Computed values

We ran r2SCAN+U on MoScCa2O6 (No. 14) and found that its one-dimensional rms displacement of Ca atoms at 298 K is 0.084 Å, its one-dimensional rms displacement of Sc atoms at 298 K is 0.063 Å, its one-dimensional rms displacement of Mo atoms at 298 K is 0.055 Å and its one-dimensional rms displacement of O atoms at 298 K is 0.082 Å.
When tau-boride Ni20Ti3B6 is calculated with r²SCAN, the one-dimensional rms displacement of Ti atoms at 298 K is 0.069 Å, the one-dimensional rms displacement of Ni atoms at 298 K is 0.064 Å and the one-dimensional rms displacement of B atoms at 298 K is 0.072 Å.
We ran r2SCAN+U on NiMg7Si4O16 (No. 2) and found that its one-dimensional rms displacement of Mg atoms at 298 K is 0.071 Å, its one-dimensional rms displacement of Ni atoms at 298 K is 0.065 Å, its one-dimensional rms displacement of Si atoms at 298 K is 0.059 Å and its one-dimensional rms displacement of O atoms at 298 K is 0.071 Å.
When double perovskite ScBa2SbO6 is calculated with r²SCAN, the one-dimensional rms displacement of Ba atoms at 298 K is 0.072 Å, the one-dimensional rms displacement of Sc atoms at 298 K is 0.060 Å, the one-dimensional rms displacement of Sb atoms at 298 K is 0.048 Å and the one-dimensional rms displacement of O atoms at 298 K is 0.081 Å.
When GdNbO4 (gadolinium niobate) (No. 15) is calculated with r²SCAN, the one-dimensional rms displacement of Gd atoms at 298 K is 0.066 Å, the one-dimensional rms displacement of Nb atoms at 298 K is 0.064 Å and the one-dimensional rms displacement of O atoms at 298 K is 0.085 Å.
When SnS2 (tin(IV) sulfide) (No. 227) is calculated with r²SCAN, the one-dimensional rms displacement of Sn atoms at 298 K is 0.094 Å and the one-dimensional rms displacement of S atoms at 298 K is 0.096 Å.
When Hf2BaO5 (No. 12) is calculated with r²SCAN, the one-dimensional rms displacement of Ba atoms at 298 K is 0.104 Å, the one-dimensional rms displacement of Hf atoms at 298 K is 0.063 Å and the one-dimensional rms displacement of O atoms at 298 K is 0.093 Å.
We ran r²SCAN on Mg3Ag5F12 (No. 189) and found that its one-dimensional rms displacement of Ag atoms at 298 K is 0.149 Å, its one-dimensional rms displacement of Mg atoms at 298 K is 0.102 Å and its one-dimensional rms displacement of F atoms at 298 K is 0.123 Å.
We ran r2SCAN+rVV10 on RhBr3 (rhodium tribromide) (No. 12) and found that its one-dimensional rms displacement of Rh atoms at 298 K is 0.100 Å and its one-dimensional rms displacement of Br atoms at 298 K is 0.121 Å.
When AgBa2As (No. 225) is calculated with r2SCAN+rVV10, the one-dimensional rms displacement of Ba atoms at 298 K is 0.125 Å, the one-dimensional rms displacement of Ag atoms at 298 K is 0.158 Å and the one-dimensional rms displacement of As atoms at 298 K is 0.116 Å.
When RuBa3NaO6 (No. 167) is calculated with r²SCAN, the one-dimensional rms displacement of Na atoms at 298 K is 0.101 Å, the one-dimensional rms displacement of Ba atoms at 298 K is 0.082 Å, the one-dimensional rms displacement of Ru atoms at 298 K is 0.063 Å and the one-dimensional rms displacement of O atoms at 298 K is 0.089 Å.
When PdZrGe (No. 62) is calculated with r²SCAN, the one-dimensional rms displacement of Zr atoms at 298 K is 0.066 Å, the one-dimensional rms displacement of Pd atoms at 298 K is 0.072 Å and the one-dimensional rms displacement of Ge atoms at 298 K is 0.068 Å.
We ran r2SCAN+rVV10 on ScPSe4 (C2/m) and found that its one-dimensional rms displacement of Sc atoms at 298 K is 0.119 Å, its one-dimensional rms displacement of P atoms at 298 K is 0.113 Å and its one-dimensional rms displacement of Se atoms at 298 K is 0.129 Å.
When Al7GaN8 (No. 8) is calculated with r²SCAN, the one-dimensional rms displacement of Ga atoms at 298 K is 0.055 Å, the one-dimensional rms displacement of Al atoms at 298 K is 0.056 Å and the one-dimensional rms displacement of N atoms at 298 K is 0.058 Å.
When fcc actinium is calculated with r²SCAN, the one-dimensional rms displacement of Ac atoms at 298 K is 0.145 Å.
When MgCa2Se3 (No. 71) is calculated with r²SCAN, the one-dimensional rms displacement of Ca atoms at 298 K is 0.096 Å, the one-dimensional rms displacement of Mg atoms at 298 K is 0.138 Å and the one-dimensional rms displacement of Se atoms at 298 K is 0.094 Å.
We ran r2SCAN+U on BiMn2O6P (No. 62) and found that its one-dimensional rms displacement of Bi atoms at 298 K is 0.085 Å, its one-dimensional rms displacement of Mn atoms at 298 K is 0.091 Å, its one-dimensional rms displacement of P atoms at 298 K is 0.081 Å and its one-dimensional rms displacement of O atoms at 298 K is 0.114 Å.
When InScAg2S4 (No. 82) is calculated with r²SCAN, the one-dimensional rms displacement of Ag atoms at 298 K is 0.200 Å, the one-dimensional rms displacement of Sc atoms at 298 K is 0.127 Å, the one-dimensional rms displacement of In atoms at 298 K is 0.135 Å and the one-dimensional rms displacement of S atoms at 298 K is 0.142 Å.
We ran r²SCAN on MgScRhO4 (Imma) and found that its one-dimensional rms displacement of Mg atoms at 298 K is 0.074 Å, its one-dimensional rms displacement of Sc atoms at 298 K is 0.070 Å, its one-dimensional rms displacement of Rh atoms at 298 K is 0.056 Å and its one-dimensional rms displacement of O atoms at 298 K is 0.072 Å.
When LiBO2 (lithium metaborate) (No. 122) is calculated with r²SCAN, the one-dimensional rms displacement of Li atoms at 298 K is 0.099 Å, the one-dimensional rms displacement of B atoms at 298 K is 0.059 Å and the one-dimensional rms displacement of O atoms at 298 K is 0.063 Å.
We ran r²SCAN on IrCa4O6 (No. 167) and found that its one-dimensional rms displacement of Ca atoms at 298 K is 0.082 Å, its one-dimensional rms displacement of Ir atoms at 298 K is 0.058 Å and its one-dimensional rms displacement of O atoms at 298 K is 0.088 Å.
When Sc2SiO5 (scandium oxyorthosilicate) (No. 141) is calculated with r²SCAN, the one-dimensional rms displacement of Sc atoms at 298 K is 0.072 Å, the one-dimensional rms displacement of Si atoms at 298 K is 0.058 Å and the one-dimensional rms displacement of O atoms at 298 K is 0.081 Å.
When ZnCdMg14O16 (No. 123) is calculated with r²SCAN, the one-dimensional rms displacement of Mg atoms at 298 K is 0.066 Å, the one-dimensional rms displacement of Cd atoms at 298 K is 0.059 Å, the one-dimensional rms displacement of Zn atoms at 298 K is 0.068 Å and the one-dimensional rms displacement of O atoms at 298 K is 0.066 Å.
When FeAl2O4 (iron(II) aluminate) (No. 141) is calculated with r2SCAN+U, the one-dimensional rms displacement of Fe atoms at 298 K is 0.074 Å, the one-dimensional rms displacement of Al atoms at 298 K is 0.061 Å and the one-dimensional rms displacement of O atoms at 298 K is 0.065 Å.